First-principles data

r2SCAN predicts that CaY3Pt4 (Pm) has a C44 of 46.1 GPa, a C55 of 33.7 GPa, a C66 of 48.7 GPa, a C15 of 0.8 GPa, a C25 of 4.5 GPa and a C35 of 0.6 GPa.

r2SCAN predicts that Zr3C2 (Fddd) has a C44 of 119 GPa, a C55 of 96.1 GPa and a C66 of 120 GPa.

r2SCAN predicts that YZr3 (Cmcm, orthorhombic) has a C11 of 136 GPa, a C12 of 45.1 GPa, a C13 of 46.8 GPa, a C22 of 138 GPa, a C23 of 47.9 GPa and a C33 of 146 GPa.

r2SCAN gives Y2Sc2Ge2C (I4/mmm, tetragonal) a C11 of 216 GPa, a C12 of 36.1 GPa, a C13 of 33.9 GPa, a C33 of 188 GPa, a C44 of 55.4 GPa and a C66 of 78.0 GPa.